* KBr2Cl6 [C2/c, no. 15]: HSE06 size of the largest magnetic moment inside any chlorine atomic sphere 0.20 Bohr magnetons, size of the largest magnetic moment inside any bromine atomic sphere 0.12 Bohr magnetons